{"formula": "Ca5B3O9F", "sg": "Cm, No. 8", "case": "F vacancy defect, under the most favorable growth conditions for the defect", "xc": "r2SCAN with HSE06 band edges", "formation energy with Fermi level in mid gap [eV]": 1.00}
{"formula": "La3Ir4Si4", "sg": "Immm", "xc": "r2SCAN", "absorption of a small sphere in water (400 to 700 nm) [μm²/μm³]": 15, "absorption of a small sphere in water (700 to 1350 nm) [μm²/μm³]": 5.8}
{"formula": "MoAgSbO6", "sg": "P-31c, No. 163", "case": "O vacancy defect", "xc": "HSE06", "remark": "further charges may be stable; The perfect crystal gains by a distortion that a defect or a carrier set off in another calculation, so it is probably unstable at 0 K, and these numbers are for the undistorted form", "transition level above valence band (+2/0) [eV]": 0.75, "transition level below conduction band (+2/0) [eV]": 0.59}
{"formula": "Sn4As3", "sg": "R-3m", "experimental value": "superconducting temperature = 1.2 K (laitakarite type)", "xc": "r2SCAN", "electron phonon coupling lambda": 0.48, "three lowest branches share of lambda [%]": 14, "superconducting temperature [K]": 0.68, "superconducting temperature anisotropic [K]": 0.76, "superconducting temperature by McMillan's formula [K]": 0.79, "superconducting temperature by Allen and Dynes formula [K]": 0.81}
{"formula": "Pd2P2O7", "sg": "C2/c", "xc": "r2SCAN", "elastic constant (C46) [GPa]": 23.4}
{"formula": "NaCr3V2Se8", "sg": "C2/m", "xc": "HSE06", "calculated least direct gap [eV]": 0.56}
{"formula": "sodium thioantimonite", "sg": "P213, No. 198", "xc": "r2SCAN+rVV10", "bulk modulus [GPa]": 27}
{"formula": "zinc tin sulfide ZnSnS2", "sg": "Pmc21, No. 26", "xc": "r2SCAN+rVV10", "volume [Å³/atom]": 25.4}